Computed values

* L12 Co3V: r2SCAN+rVV10 density of states within about 0.4 eV of the Fermi level 0.778 states/eV per atom
* monoclinic Br6CeLiTl2 (space group P2_1/c, no. 14): r2SCAN+U site moments (Ce) 1.01 μB
* a-Hf0.9Ti0.1O2/SiGe heterojunction: dielectric-dependent PBE0 (remark: a learned potential made the glass; this method failed its lab check) theoretical insulator gap 5.824 eV
* LaAu3In (space group Cmcm): DFT (r2SCAN) quadrupole coupling size (In) 174 MHz, highest NQR line (In) 29.0 MHz
* monoclinic ordered Cd0.5Zn0.5S (space group Cm, no. 8): DFT (r2SCAN) elastic constant (C44) 30.3 GPa, elastic constant (C55) 26.4 GPa, elastic constant (C66) 17.9 GPa, elastic constant (C15) 3.2 GPa, elastic constant (C25) 7.9 GPa, elastic constant (C35) -11.7 GPa
* TaTi2S2Se4 (space group Cm), on the lattice of TaSn2S2Se4: DFT (r2SCAN) density of states within about 0.2 eV of the Fermi level 0.458 states/eV per atom, spin polarisation near the Fermi level 97.42 %, largest spin moment on one atom 0.422 μB
* orthorhombic AuI4Li3 (space group Amm2, no. 38): DFT-PBEsol volume 32 Å³/atom
* orthorhombic LiRbSe3Th (space group Cmcm, no. 63): r2SCAN+rVV10 nearest neighbours (Li–Se) 2.53 Å, nearest neighbours (Th–Se) 2.91 Å, nearest neighbours (Rb–Se) 3.46 Å
* orthorhombic Ca2Sn3 (space group Cmce, no. 64): DFT (r2SCAN) states at the Fermi level 0.44 per eV per atom
* rhombohedral Au2CdSr (space group R-3m, no. 166), same cell size and shape as SrAu2In: DFT (r2SCAN) mean distance to the nearest neighbour 2.938 Å, mean distance from the Cd site to its 6 nearest neighbours 2.831 Å
* inverse Heusler AlMn2Ni: DFT (r2SCAN) interband ε2 (3 eV) 18, interband ε2 (5 eV) 7.9
* monoclinic Cs2O12UW3 (space group P2/m, no. 10): r2SCAN+U states at the Fermi level per eV per atom of its element (U 6d) 0.011, states at the Fermi level per eV per atom of its element (U 5f) 0.40, states at the Fermi level per eV per atom of its element (W 5d) 0.23, states at the Fermi level per eV per atom of its element (O 2p) 0.015